Calculations on monoclinic ScOF with r2SCAN+rVV10 yield a formation enthalpy of -4.13 eV per atom.
With r2SCAN+D3(BJ), we obtain for TaTi₂S₄Se₂ [P3m1] (remark: doubtful: it includes the strain energy of another functional's geometry) a formation enthalpy of -1.25 eV per atom.